Calculated properties

r2SCAN with HSE06 band edges predicts that antisite tellurium on the zinc sublattice (Te_{Zn}) in monoclinic Zn2MoO4(TeO3) (space group P21, No. 4) (2a (0.02, 0, 0.26)) (remark: further charges may be stable) has a transition level above valence band (+4/+2) of 0.87 eV, a transition level below conduction band (+4/+2) of 3.93 eV, a transition level above valence band (+2/0) of 2.90 eV, a transition level below conduction band (+2/0) of 1.90 eV, a transition level above valence band (0/-1) of 3.77 eV and a transition level below conduction band (0/-1) of 1.02 eV.
hybrid DFT (HSE06) predicts that silicon incorporated on the aluminum site (Si_{Al}) in a-Al28.57Mg14.29O57.14 (averaged over sites) (remark: this method failed its lab check; a learned potential made the glass; the carrier often lies away from the defect) has a transition level above valence band (+1/0) of 5.03 eV, a transition level below conduction band (+1/0) of 0.14 eV, a transition level above valence band (0/-1) of 4.22 eV and a transition level below conduction band (0/-1) of 0.96 eV.